Calculated properties

Task: estimate the GGA-PBEsol result for ScInSn (No. 216).
Answer: cell volume V 314.8 Å³ and number of formula units Z 4

Q: What does SevenNet-0 (machine-learned potential) give for Cs$_2$NaAuCl$_6$ (No. 139)?
A: The cell volume V is 660.2 Å³ and the number of formula units Z is 2.

Q: What does r2SCAN+rVV10 give for Cs$_2$CmCl$_8$ (No. 12)?
A: The cell volume V (22 atoms) is 739.2 Å³.

Q: What does r²SCAN give for Sc$_2$TiBiO$_6$ (No. 146)?
A: The cell volume V (hexagonal axes) is 376.7 Å³ and the number of formula units Z is 3.

Q: What does r2SCANh give for RaCu$_{16}$Hg$_7$Ge$_8$S$_{32}$ (No. 111)?
A: The cell volume V is 1293 Å³ and the number of atoms in the cell is 64.

Task: estimate the r²SCAN result for Zr$_{13}$Pd$_{10}$Cu$_3$Sn$_{13}$ (No. 1).
Answer: cell volume V (78 atoms) 1645 Å³

Task: estimate the r²SCAN result for CuS2 (Pbcn).
Answer: cell volume V 199.4 Å³ and number of atoms in the cell 12

Task: estimate the MACE-MPA-0 (machine-learned potential) result for La$_3$LiAu$_2$O$_6$ (No. 12).
Answer: cell volume V (24 atoms) 460.9 Å³

Q: What does r²SCAN give for cubic titanium pyrophosphate (No. 205)?
A: The cell volume V is 539.6 Å³ and the number of atoms in the cell is 40.

Q: What does r²SCAN give for LaMnSi$_2$ (No. 62)?
A: The cell volume V is 314.6 Å³ and the number of formula units Z is 4.

Q: What does GGA-PBEsol give for Li$_6$S$_2$HCl (No. 5)?
A: The cell volume V (Z = 2) is 334.1 Å³.

Task: estimate the LDA result for InGaSTe (No. 164).
Answer: cell volume V 212.5 Å³ and number of formula units Z 2